formula	symmetry	functional	result
Bi4HfSc3	Cmmm, #65	r2SCAN+rVV10	states at Fermi level with spin-orbit coupling 0.38 per eV per atom
Zr2GeSb	R-3m, #166	r²SCAN	states at Fermi level with spin-orbit coupling 0.51 per eV per atom
Pt2MnTi	P4/mmm, #123	r²SCAN	states at Fermi level with spin-orbit coupling 0.76 per eV per atom; cohesive energy with spin-orbit coupling 5.39 eV/atom
Pt6Rh2Ni3	P-1, #2	r²SCAN	states at Fermi level with spin-orbit coupling 1.00 per eV per atom; cohesive energy with spin-orbit coupling 5.06 eV/atom
HfCuAl	P-6m2	r²SCAN	states at Fermi level with spin-orbit coupling 0.47 per eV per atom; cohesive energy with spin-orbit coupling 4.89 eV/atom
Cu3Au-type Pt3V	-	r²SCAN	states at Fermi level with spin-orbit coupling 0.94 per eV per atom; cohesive energy with spin-orbit coupling 5.53 eV/atom
MoW2V	Fm-3m, #225	r²SCAN	states at Fermi level with spin-orbit coupling 0.41 per eV per atom
Co2TiHf2Si3	Cmcm, #63	r²SCAN	states at Fermi level with spin-orbit coupling 0.57 per eV per atom; cohesive energy with spin-orbit coupling 5.78 eV/atom
Ce5Th3N8	R-3m	r²SCAN	states at Fermi level with spin-orbit coupling 0.73 per eV per atom
InIr3Sc4	P4/mmm, #123	r²SCAN	states at Fermi level with spin-orbit coupling 0.45 per eV per atom
Zr2PaNa3Se6	P-1, #2	r²SCAN	states at Fermi level with spin-orbit coupling 0.27 per eV per atom
Sn3Pd3Mg	R-3, #148	r²SCAN	states at Fermi level with spin-orbit coupling 0.26 per eV per atom
Pt4TaY2Si3	P-4m2, #115	r²SCAN	states at Fermi level with spin-orbit coupling 0.52 per eV per atom; cohesive energy with spin-orbit coupling 6.10 eV/atom
U2CrSe6	P21/c, #14	r²SCAN	states at Fermi level with spin-orbit coupling 0.47 per eV per atom
Sn3PtPd12	P4/mmm, #123	r²SCAN	states at Fermi level with spin-orbit coupling 0.48 per eV per atom
BiSc4Se3	Pmmm	r²SCAN	states at Fermi level with spin-orbit coupling 0.60 per eV per atom
ZnAuNi	Cm, #8	r²SCAN	states at Fermi level with spin-orbit coupling 0.31 per eV per atom
Hf4SbAsP2	P-6m2, #187	r²SCAN	states at Fermi level with spin-orbit coupling 0.20 per eV per atom
AuMg3Ca4	P4/mmm, #123	r²SCAN	states at Fermi level with spin-orbit coupling 0.74 per eV per atom
Sc4Bi2AsSe	P2/m	r²SCAN	states at Fermi level with spin-orbit coupling 0.39 per eV per atom
Mn2Cu5Au5	C2/m	r²SCAN	states at Fermi level with spin-orbit coupling 0.32 per eV per atom
AuCu3-type Pt3Pu	-	r²SCAN	states at Fermi level with spin-orbit coupling 0.95 per eV per atom
Y6CaTe8	Fm-3m, #225	r2SCAN+rVV10	states at Fermi level with spin-orbit coupling 0.32 per eV per atom
IrCoY2B2N2	P-4m2, #115	r²SCAN	states at Fermi level with spin-orbit coupling 0.19 per eV per atom; cohesive energy with spin-orbit coupling 6.39 eV/atom
TaWNi6	Pmm2	r²SCAN	states at Fermi level with spin-orbit coupling 0.54 per eV per atom; cohesive energy with spin-orbit coupling 5.52 eV/atom
MgRh2PtB	P4/mmm	r²SCAN	states at Fermi level with spin-orbit coupling 0.71 per eV per atom; cohesive energy with spin-orbit coupling 5.20 eV/atom
K5Hg3F12	P-62m	r²SCAN	states at Fermi level with spin-orbit coupling 0.44 per eV per atom
SnGa3Sr4	Pmm2, #25	r²SCAN	states at Fermi level with spin-orbit coupling 0.59 per eV per atom
Sn2Ni5Sr	Immm, #71	r²SCAN	states at Fermi level with spin-orbit coupling 0.88 per eV per atom
SnGaZn	I4mm, #107	r²SCAN	states at Fermi level with spin-orbit coupling 0.37 per eV per atom
SnVSb	Fmmm, #69	r²SCAN	states at Fermi level with spin-orbit coupling 0.34 per eV per atom
AlAu2Ti3	P4/mmm, #123	r²SCAN	states at Fermi level with spin-orbit coupling 0.56 per eV per atom